Computed values

| Formula | Symmetry | System | Theory | Electronic heat capacity coefficient γ [mJ/(mol K²)] |
|---|---|---|---|---|
| Ru4PtAl5 | P4/mmm | on the lattice of Co4PtAl5 | PBEsol+DMFT | 12.94 |
| Sc2RuAl | Fm-3m | - | PBEsol+DMFT | 5.612 |